DFT results

According to r2SCAN-L, triclinic Sb₄O₂S₂TeSe in P-1 (P-1 site ordering, fraction of unlike pairs = 67%) (remark: doubtful: it includes the strain energy of another functional's geometry) has an energy relative to the Cm order of 1.796 meV/atom.